When Sr4MnRe3Si4 [I-42m, no. 121] is calculated with HISS (remark: not the ground state), the volume of the conventional unit cell is 584.9 Å³ and the number of formula units Z is 2.